First-principles data

Task: estimate the r2SCAN meta-GGA result for the (30-1) surface plane of Mg$_2$Si$_2$AsP$_3$ (C2).
Answer: surface ionization potential (IP) 5.45 eV

Q: What does r2SCAN+rVV10 give for the (100) surface plane of CuSe$_2$O$_5$ (copper diselenite) (C2/c) (terminated by Se over 2 O, from the bulk band edges)?
A: The surface ionization potential (IP) is 5.88 eV.

Q: What does HSE06 hybrid DFT give for the (001) surface plane of Ag$_3$SbF$_{12}$ (P-1) (terminated by F over F and F, from the bulk band edges)?
A: The surface ionization potential (IP) is 9.69 eV.

Task: estimate the r2SCAN meta-GGA result for the (110) surface plane of LiO$_3$ (lithium ozonide) (Imm2).
Answer: surface ionization potential (IP) 6.34 eV